Computed values

formula	space group	functional	Θ_D (elastic) [K]
hexagonal PdIn	P6/mmm	MACE-MPA-0 (machine-learned potential)	246.5
orthorhombic HgSO₄	Pmn2₁	DFT-PBEsol	253.3
orthorhombic CsMgAgS₂	Cmme	HISS+SOC	165.4
trigonal ZrTiMo	P3m1	DFT-PBEsol	274.0